Simulation summary

[PBEsol] Zr3Ti2Ir3 in P63/mcm: shear modulus = 55 GPa, Young's modulus of elasticity = 149 GPa
[r2SCAN] tetragonal Ca3Au2Sn in P4/mmm: optical reflectivity R at 450 nm = 47 %, optical reflectivity R at 550 nm = 55 %, optical reflectivity R at 633 nm = 72 %, optical reflectivity R at 650 nm = 73 %
[r2SCAN] DyIrGe2 in Immm: bulk modulus B = 136 GPa
[RPBE] CsPt2Cd3 in Cmcm (remark: on (100)): zero-charge potential calculated with the RPBE functional = -2.03 V, EDL capacitance calculated with the RPBE functional = 15.4 μF/cm²
[r2SCAN] cubic Y3TeSe3 in I4132: optical transmission window width above the lowest-energy plasmon = 1.46 eV, width of the hyperbolic energy window = 0.00 eV, metric chroma (C*) = 10, L* value = 51, red–green coordinate a* = 0.00, b* = -10
[r2SCAN+rVV10 with HSE06 band edges] tetragonal AuCl in I41/amd, Se_Cl, equilibrated with the crystal's decomposition phases: formation energy in the 0 charge state with the Fermi level at the valence band maximum = 0.91 eV, formation energy in the -1 charge state with the Fermi level at the valence band maximum = 2.02 eV
[r2SCAN+rVV10] monoclinic CrSnTe3 in P21/m: bulk modulus B = 33 GPa
[r2SCAN] VMnRuPt in Pmmm: unscreened Drude plasma frequency ħω_p = 4.78 eV, smallest eigenvalue of the unscreened plasma frequency tensor = 4.58 eV, first (lowest) plasmon energy = 11.78 eV, solar absorptance α_s (opaque) = 38 %, light transmittance τ_v of a 10 nm layer = 11 %, width of the energy range where the principal components of Re ε differ in sign = 0.00 eV
[r2SCAN+U] rhombohedral NiFeO3 in R3, 300 K: median mean free path of heat-carrying phonons = 47 nm, median velocity of the phonons responsible for heat conduction = 3.8 km s⁻¹, median τ_ph (heat carriers) = 11 ps
[r2SCAN] Gd2W3O12 in C2/c (remark: without LO-TO splitting): ω_max(Γ) = 956 1/cm
[r2SCAN with HSE06 band edges] tetragonal Rb2NaHoF6 in I4/m, Na_Rb (remark: 4f levels left out): (+/0) charge transition level above the VBM = 2.12 eV, (+/0) charge transition level below the CBM = 6.77 eV, (0/-) charge transition level above the VBM = 8.57 eV, (0/-) charge transition level below the CBM = 0.32 eV
[r2SCAN+rVV10] Pnma PdGe(101) on Fm-3m Cu(100), fit 3: work of separation per unit area = 2.73 J/m², d_min (film–substrate) = 2.24 Å, contact potential difference Φ(film) − Φ(substrate) = 0.269 eV
[r2SCAN] BaTi2O5 in C2: thermal expansion coefficient along the a axis at room temperature = 8.0 ppm/K, axial thermal expansivity (1/b)(db/dT) at room temperature = 2.5 ppm/K, c-axis CTE at room temperature = 18.8 ppm/K
[r2SCAN] orthorhombic YZn3Ga2 in Immm: optical reflectivity R at 450 nm = 65 %, optical reflectivity R at 550 nm = 65 %, optical reflectivity R at 633 nm = 65 %, optical reflectivity R at 650 nm = 64 %
[r2SCAN+rVV10] monoclinic C2H8AuBrN4S2 in C2/c: electron m* at 3° relative to the c axis = 0.44 m₀, CB effective mass m_e* at 3° from the a* direction = 6.6 m₀, electron effective mass along [010] = 42 m₀
[r2SCAN+rVV10] monoclinic ScPu2Cl6 in C2/m: size of the spin moment per scandium atom with spin-orbit interaction included = 0.40 μB, size of the spin moment per plutonium atom with spin-orbit interaction included = 5.03 μB, total spin moment (SOC included) = 12.73 μB per formula unit
[r2SCAN+rVV10] a-Ge27Se73 (remark: a learned potential made the glass): density = 4.10 g/cm^3
[G₀W₀@r2SCAN] monoclinic Te3Se in C2/m: τ_e at 2 eV (G₀W₀) = 5.8 fs, inelastic mean free path (IMFP) of 2 eV electrons from G₀W₀ = 5.4 nm, inelastic mean free path (IMFP) of 5 eV electrons from G₀W₀ = 5.1 nm, quasihole lifetime at 2 eV from one-shot GW = 5.4 fs, inelastic scattering length of holes at 2 eV in the G0W0 approximation = 5.5 nm
[r2SCAN+rVV10 with HSE06 band edges] film of cubic SrO(100) on orthorhombic MgTe2O5(001): valence band discontinuity ΔE_v (positive if higher in the film) = -0.891 eV, conduction band discontinuity ΔE_c (positive if higher in the film) = 0.612 eV
[r2SCAN] orthorhombic PrNiSi2 in Cmcm: bare plasma frequency ω_pl = 4.55 eV, rms Fermi velocity ⟨v_F²⟩^(1/2) = 5.76 ×10⁵ m/s, interconnect figure of merit ρλ = 14.8 ×10⁻¹⁶ Ω m², lowest plasma frequency ω_p = 3.52 eV, ħω_p (max) = 5.14 eV, product of bulk resistivity and mean free path (ρ_0λ) along the optimal axis = 12.1 ×10⁻¹⁶ Ω m²
[r2SCAN+rVV10] orthorhombic Ca3Bi4 in Cmcm: optical reflectivity R at 450 nm = 50 %, optical reflectivity R at 550 nm = 53 %, optical reflectivity R at 633 nm = 49 %, optical reflectivity R at 650 nm = 49 %
[r2SCAN+rVV10] rhombohedral InZrS2 in R-3m: real relative permittivity (n² − k²) at 633 nm = 3.3, optical dielectric constant (imaginary part, 633 nm) = 3.2
[HSE06 + spin-orbit coupling] paracelsian (BaAl2Si2O8), n-type conduction: S (900 K, doping 1e+18 cm⁻³) = -540 μV K⁻¹, S (900 K, doping 1e+19 cm⁻³) = -343 μV K⁻¹, S (900 K, doping 1e+20 cm⁻³) = -161 μV K⁻¹
[r2SCAN] monoclinic MgNi4Sn5 in C2/m: theoretical SOC-corrected band gap = 0.00 eV